Calculated properties

According to r²SCAN, the cesium rubidium gold fluoride CsRbAuF6 in Cm, No. 8 has a m*_DOS (electrons) of 12 m_e, an effective DOS N_c (T = 300 K) of 1e+21 cm^-3, a spacing of the two lowest conduction bands in the spin channel of the CBM of 0.04 eV, a m_h* (DOS) of 24 m_e, a N_v at room temperature of 3e+21 cm^-3 and a splitting between the top valence band and the next same-spin band of 1.28 eV. According to r²SCAN+rVV10, Pnma Ca2Sn(100) on Cmcm MgTi2O5(110) has an ideal work of separation (W_sep) of 1.29 J/m², a smallest cross-interface atomic separation of 2.21 angstrom and an interfacial dipole of -0.93 eV. At the r²SCAN level, the Ti-Ni-Ga compound Ti2Ni4Ga3 in C2/m, No. 12 shows an unscreened plasma energy of the conduction electrons of 2.64 eV, a lowest bare plasma energy over all polarisations of 2.57 eV, an energy of the lowest-lying plasmon of 15.80 eV, an α_s (opaque sample) of 48 %, a daylight transmission at 10 nm thickness of 20 % and a width of the hyperbolic frequency range of 0.00 eV. According to HSE06+D3(BJ), ordered In0.5Ga0.5S0.25Se0.75 in Pm, No. 6 (-3% biaxial strain in (001), no Poisson relaxation) has a min. optical phonon freq. at Γ (imag. as negative) of 49.74 cm-1. At the r²SCAN+rVV10 shifted to the HSE06 gap level, C21H15NO3 in P-1, No. 2 shows a principal refractive index at 589 nm (axis inclined 34° to c) of 1.67, a 589 nm refractive index along an indicatrix axis inclined at 36° to b of 2.02 and a RI at 589 nm (vibration direction 36° from a) of 2.46. At the r²SCAN+U level, NaCa2PuF8 in I4/mmm shows a magnitude of m_s(Pu) with SOC of 4.30 μB and a total spin moment M_spin with spin–orbit coupling (SOC) of 4.85 μB per formula unit. At the r²SCAN level, Zn3Al2SeS5 in R3, No. 146 shows a maximum Pockels coefficient r_max of 1.33 pm/V, a (n³r)_max of 15.2 pm/V and a largest n³r divided by the dielectric constant along the field of 1.88 pm/V. At the r²SCAN+U level, MgZnNi4O8 in C2/m shows a 44 component of the elastic stiffness tensor in Voigt notation of 70.1 GPa, a 55 component of the elastic stiffness tensor in Voigt notation of 69.1 GPa, a 66 component of the elastic stiffness tensor in Voigt notation of 86.1 GPa, a 15 component of the elastic stiffness tensor in Voigt notation of 9.3 GPa, a 25 component of the elastic stiffness tensor in Voigt notation of -6.6 GPa and a 35 component of the elastic stiffness tensor in Voigt notation of 11.9 GPa. At the r²SCAN level, the scandium tantalum germanide ScTa6Ge in Cmcm, No. 63 shows a ΔE_f of -0.21 eV per atom. At the r²SCAN+rVV10 level, TaSeS in P3m1, No. 156 shows an unscreened plasma energy of the conduction electrons of 4.52 eV, a lowest bare plasma energy over all polarisations of 1.93 eV, an energy of the lowest-lying plasmon of 21.31 eV, an onset of interband transitions of 0.51 eV, a Q_LSP (−ε′/ε″) at 633 nm of 0.32 and an α_s (opaque sample) of 54 %. At the r²SCAN level, EuAuIn2 in Cmcm shows a DOS(E_F) (with SOC) of 0.79 per eV per atom. At the HSE level, O at the N position in Si2(CN2)N2 in Aea2, No. 41 (8b site (0.03, 0.09, 0.06)) shows a (0/+1) charge transition level above the VBM of 2.81 eV, a (0/+1) charge transition level below the CBM of 2.98 eV, a (-1/0) charge transition level above the VBM of 3.88 eV and a (-1/0) charge transition level below the CBM of 1.91 eV.